intermetallic AgCu$_{2}$Al$_{4}$ [I4mm] by r2SCAN+rVV10 -> density of states within about 0.4 eV of the Fermi energy 0.331 states/eV per atom
intermetallic HfScAu$_{8}$Zn$_{2}$ [P-1], at a pressure of 4.5 GPa by optPBE-vdW -> density of states within about 0.4 eV of the Fermi energy 0.349 states/eV per atom
Mg2Y3Au3In [Cm] by SOGGA -> density of states within about 0.4 eV of the Fermi energy 0.664 states/eV per atom
V6CrGe [Pm-3], neutral V-on-Cr antisite, 32-atom cell by r2SCAN -> density of states within about 0.4 eV of the Fermi energy 0.904 states/eV per atom
TaCoIr [Pmm2] by r2SCAN -> density of states within about 0.4 eV of the Fermi energy 0.559 states/eV per atom, relative energy E$_{rel}$ (reference: Pmmm ordering) 12.33 meV atom⁻¹
L10 PtV by r2SCAN -> density of states within about 0.4 eV of the Fermi energy 0.750 states/eV per atom
copper zinc germanide (Cu$_{2}$Zn$_{2}$Ge) [P-3m1] by r2SCAN -> density of states within about 0.4 eV of the Fermi energy 0.226 states/eV per atom
intermetallic Pd$_{5}$AuCu$_{8}$ [Amm2] by SCAN -> density of states within about 0.4 eV of the Fermi energy 0.399 states/eV per atom
intermetallic Pd$_{4}$Ag [R-3m], V$_{Ag}^{×}$ center, 35 atoms per supercell by AM05 -> density of states within about 0.4 eV of the Fermi energy 1.518 states/eV per atom
lanthanum nickel phosphide (LaNiP) [P6$_{3}$/mmc] by BEEF-vdW -> density of states within about 0.4 eV of the Fermi energy 0.543 states/eV per atom
Ca$_{6}$O$_{5}$F [C2/m] by HISS -> density of states within about 0.4 eV of the Fermi energy 0.168 states/eV per atom
intermetallic Co$_{3}$Pt$_{3}$Ni$_{2}$ [Fmmm] by r2SCAN -> density of states within about 0.4 eV of the Fermi energy 0.740 states/eV per atom, near-E$_{F}$ spin polarization -63.73 %, max. Γ phonon freq. (computed cell) 267.0 cm-1, maximum site-projected spin moment 2.189 μ_B